formula; space group; system; method; remark; result; experimental value
K(110) on TaC(001) (rock salt structure); -; -; r²SCAN+rVV10; -; "reversible work per unit area to separate the interface into two free surfaces 0.65 J m-2; effective work of adhesion min(W_sep, 2γ_metal) 0.26 J m-2; Young's contact angle 0 deg; interfacial distance 2.95 Å"; -
SnInAu; F-43m; -; r2SCAN; -; average volume per atom 24.4 Å^3/atom; -
TaVP2; Imm2; same cell size and shape as VMoP2; HSE06; -; DOS near EF (about ±0.2 eV) 0.147 states/eV per atom; -
Ta4HfBa3O15; Pc; -; r2SCAN; -; "calculated minimum direct band gap 3.21 eV; calculated Eg^SOC 2.87 eV"; -
Ga4Ir2Sc3; C2/m; -; r2SCAN; -; "real part of the dielectric function at 633 nm 0.80; imaginary permittivity ε″ at 633 nm 21"; -
Na2MoF5; P4/mmm; -; PBEsol; not the ground state; average volume per atom 16.9 Å^3/atom; -
InAuNi2; Fm-3m; -; r2SCAN; -; "ε″ (interband, 0.5 eV) 24; ε″ (interband, 0.75 eV) 20; ε″ (interband, 1 eV) 20; ε″ (interband, 1.25 eV) 15; ε″ (interband, 1.5 eV) 15; ε″ (interband, 2 eV) 11"; -
TaNb4Zn; P4/mmm; -; r2SCAN; -; "unscreened plasma frequency 5.34 eV; square root of the mean-square Fermi velocity 4.47 ×10⁵ m/s; electrical resistivity times electron MFP 8.47 ×10⁻¹⁶ Ω m²; minimum plasma energy ħω_p 3.87 eV; maximum plasma energy ħω_p 5.95 eV; resistivity scaling figure of merit ρλ for the best axis 6.91 ×10⁻¹⁶ Ω m²"; -
inverse perovskite AlSc3N; -; -; r2SCAN; -; net spin moment 0.00 μB per atom; -
CrS; C2/c; -; vdW-DF2; in its own antiferromagnetic order; net spin moment 0.00 μB per atom; -
Zn3Hg2S2Te3; R3m; -1.5% [1-100] uniaxial strain; N12; -; average volume per atom 27.1 Å^3/atom; -
Rb2MnFeC6N6; Fm-3m; +1% uniaxial strain along [111]; PBEsol+DMFT; -; "largest paramagnetic-state d-shell local moment at long times 1.325 Bohr magnetons; largest instantaneous d-shell moment m_inst 1.790 Bohr magnetons"; -
TiMoAlN; P-3m1; neutral Mo vacancy, 32-atom cell; SG4; -; DOS near EF (about ±0.4 eV) 0.443 states/eV per atom; -
CuNbSi; P4/nmm; -; r2SCAN; -; "ε″ (interband, 3 eV) 20; ε″ (interband, 5 eV) 8.9"; -
Zn2CuBa; R3m; -; r2SCAN; -; "unscreened plasma frequency 5.14 eV; square root of the mean-square Fermi velocity 6.86 ×10⁵ m/s; electrical resistivity times electron MFP 14.5 ×10⁻¹⁶ Ω m²; minimum plasma energy ħω_p 2.82 eV; maximum plasma energy ħω_p 5.97 eV; resistivity scaling figure of merit ρλ for the best axis 11.3 ×10⁻¹⁶ Ω m²"; -
Pd5In3/Ga2AsSb(001) stack; -; -; r²SCAN with HSE06 band edges; this method failed its lab check; "n-type barrier height 0.14 eV; p-type barrier height 0.27 eV"; -
ordered Sr0.5Ca0.5O; R-3m; (0001) biaxial strain, ε = -1%; TASK; -; calculated energy gap 5.02 eV; -
ZrHfGe2As2; P4mm; -; r2SCAN; -; "elastic stiffness constant C11 228 GPa; elastic stiffness constant C12 70.8 GPa; elastic stiffness constant C13 61.5 GPa; elastic stiffness constant C33 234 GPa; elastic stiffness constant C44 45.2 GPa; elastic stiffness constant C66 120 GPa"; -
KCuPO4·H2O; P2_1/c; -; r²SCAN+U; -; bulk modulus K 31 GPa; -
36H-SiC; -; (0001) biaxial strain, ε = -0.5%; PBEsol; -; "lowest zone-centre optic mode frequency (negative when imaginary) 25.77 1/cm; one-third of the trace of the high-frequency dielectric tensor 7.160; direction-averaged n(0) 2.676; signed birefringence (nε − nω) 0.056"; "unstrained SiC (phase not stated): electronic permittivity 6.7 (table mostly at 300 K), refractive index 2.6 (at 1550 nm); unstrained SiC (α (4H or 6H)): size of the birefringence 0.043 (single crystal, at 589 nm)"
Mn6TiSi6; P6/mmm; -; r2SCAN; -; ρλ product along the least favorable axis 42.7 ×10⁻¹⁶ Ω m²; -
AuPd2Mg3La3; P-62m; -; r2SCAN; -; "shortest Mg–Au distance 2.79 Å; shortest Mg–Pd distance 3.04 Å; shortest La–Pd distance 3.14 Å"; -
CsSe4S5; P1; -; r²SCAN+rVV10; -; heat of formation -0.21 eV per atom; -
Zr2Nb2CN; P3m1; on the lattice of Ta2Nb2CN; r2SCAN; without LO-TO splitting; highest Γ-point phonon frequency 634 1/cm; -